Simulation summary

1. thallium gallium telluride in I4/mcm: HSE06, corrected for spin-orbit coupling energy of formation -0.42 eV per atom
2. La4BiSbN in Cmcm: r2SCAN+rVV10 electrons per atom (filled shells, La 5d) 1.9, band centre from the Fermi level (filled shells, La 5d) -2.21 eV, electrons per atom (filled shells, La 4f) 0.2, band centre from the Fermi level (filled shells, La 4f) -2.11 eV, electrons per atom (filled shells, Bi 6s) 1.6, band centre from the Fermi level (filled shells, Bi 6s) -10.95 eV
3. GeS8V4 in I-4m2: r²SCAN (remark: The state that began with all its spins parallel has moments of quite other sizes, and lies 41 meV per spin above this order in r2SCAN, which is far more than in the model. So its spins don't follow the model, and none of these values can be relied on) mean spins with what they induce (V) 1.55 μB
4. B6Nb5Ni2Tc in Cm, (11-4)-oriented surface, ISPIN = 1: r²SCAN surface energy 2.97 J/m²
5. amorphous TeO2, interstitial N: HSE06 (remark: this method missed its lab check; a learned potential made the glass; only 3 of 6 sites gave a value) standard deviation over sites of the vertical level above valence band (charge -2 to -1) 0.52 eV
6. La2S2Te in Immm, calculated at 300 K: r2SCAN+rVV10 median speed (heat carriers along the worst direction) 1.5 km/s, median lifetime (heat carriers along the worst direction) 7.4 ps
7. Si6Ta3V7 in P-62m: r²SCAN Young's modulus 282 GPa
8. AuPd4Sc in Cmmm: r²SCAN field gradient Vzz (Sc) 0.51 ×10²¹ V/m², field gradient's asymmetry (Sc) 0.02, quadrupole coupling size (Sc) 2.70 MHz, highest NQR line (Sc) 0.578 MHz
9. Ca2Ga3Si in Pmm2: r²SCAN energy of formation -0.58 eV per atom
10. Co3Cu2Nb4Ni3 in Pm, biaxially strained by -1.6% in the (001) plane: HSE06 energy relative to the unstrained cell 7.567 meV/atom, mean in-plane stress, positive in tension -5.254 GPa
11. Ag2CaMg2 in I4/mmm: PBEsol energy of formation -0.21 eV per atom
12. anti-K2NiF4-type As2Ca4O, (103)-oriented surface, outermost layer a half-occupied layer of Ca, subsurface As: r²SCAN calculated gap at face 0.97 eV
13. Bi2Hf6Sn in P-62m: mBEEF energy of formation -0.21 eV per atom
14. BrCl2Np in Cc: r2SCAN+U energy above hull 87 meV/atom, density 4.57 g/cm³
15. MoVW4 in C2/m: r²SCAN unscreened plasma energy of free electrons 6.86 eV, least unscreened plasma energy over polarisations 6.68 eV, lowest plasmon 10.75 eV, plasmonic quality −ε1/ε2 at 633 nm 0.06, sunlight absorbed by an opaque piece 37 %, daylight through a 10 nm film 19 %
16. Ag2CeSe3 in P2_1/m: r2SCAN+rVV10 volume 23.9 Å³ per atom